According to r2SCAN+rVV10, SiSeS in Ima2 (at 300 K) has a lattice thermal conductivity κL in the a direction of 13 W/m·K, a lattice thermal conductivity κl in the b direction of 0.59 W/m·K and a κL,c of 0.69 W/m·K.
At the r2SCAN level, Sr3CaSn4O12 in Pm, No. 6 shows an electronic dielectric constant of 3.98, an ionic permittivity of 12.1, an index of refraction of 1.99, an optical birefringence of 0.008, a normal-incidence reflectivity from ε∞ of 0.110 and an optical polarizability of 31.1 Å³ per formula unit.
According to HSE06, BaAs2 in C2/c has an incompressibility of 40 GPa.
At the HSE06+BSE level, xenotime-type lutetium(III) phosphate (remark: doubtful) shows an EB of the lowest-lying direct exciton of 1.833 eV, a lowest bright exciton energy of 6.261 eV and a refractive index at λ = 589 nm from the Bethe–Salpeter equation of 1.842. As measured, it has a refractive index of 1.675 (at 589 nm, in the basal plane).